Computed values

| Formula | Symmetry | Theory | Mean interatomic distance between bromine and its 3 nearest neighbouring atoms [Å] |
|---|---|---|---|
| NaLiMnIBr3 | P1 | DFT (r2SCAN) | 2.640 |